Computed values

We ran HSE06+D3 on C4S6 (P21/c) and found that its volume of the conventional unit cell is 412.3 Å³, its number of formula units Z is 2 and its volume per atom is 20.62 Å³.

We ran LDA on CaMgCdSb₂ (Cm) and found that its conventional cell volume is 265.8 Å³, its number of atoms in the cell is 10 and its volume per atom is 26.58 Å³.

We ran PBEsol on body-centered cubic columbium and found that its unit cell volume is 34.92 Å³ and its number of atoms in the cell is 2.

We ran r2SCAN on Mn8Sn5 (Pnma) and found that its unit-cell volume (52 atoms) is 959.4 Å³.

We ran PET-MAD-S 1.6 (machine-learned potential) on TiRuAl₂ (F4̄3m) and found that its cell volume V (16 atoms) is 230.7 Å³.

When beta-mercury(II) sulfide (F4̄3m) is calculated with Stillinger-Weber (force field), the unit cell volume is 201.0 Å³, the number of formula units Z is 4 and the volume per atom is 25.13 Å³.

We ran HSEsol on InSb₂Se₄Br (C2/m) and found that its unit cell volume is 867.8 Å³ and its number of atoms in the cell is 32.

We ran PET-OMAD-S+D3(BJ) (machine-learned potential) on BiInSe₂Te (R3m) and found that its unit cell volume (hexagonal axes) is 396.4 Å³ and its number of atoms in the cell is 15.